DFT results

Crystal	Symmetry	Case	Theory	Remark	Result
CsAlF4	P-62m	at 300 K	DFT (r2SCAN)	-	lattice thermal conductivity 1.8 W m⁻¹ K⁻¹; k_L (no isotope scattering) 1.8 W m⁻¹ K⁻¹; phonon thermal conductivity for a grain size of 100 nm 1.7 W m⁻¹ K⁻¹; lattice thermal diffusivity 0.85 mm²/s; isochoric heat capacity per unit volume 2.11 MJ/(m³ K); heat-capacity-weighted anharmonic phonon linewidth as a percentage of frequency 4.3
La₄As₂O₄S₅	P1	-	DFT (r2SCAN)	signs depend on the cell's orientation	piezoelectric constant e31 0.11 C m⁻²; piezoelectric constant e32 -0.08 C m⁻²; piezoelectric constant e33 -0.11 C m⁻²; piezoelectric constant e34 -0.34 C m⁻²; piezoelectric constant e35 0.33 C m⁻²; piezoelectric constant e36 -0.16 C m⁻²